{"compound": "Sc3Co4Pd2In2Sn", "space_group": "Immm", "method": "BEEF-vdW", "E_f [eV atom⁻¹]": -0.44}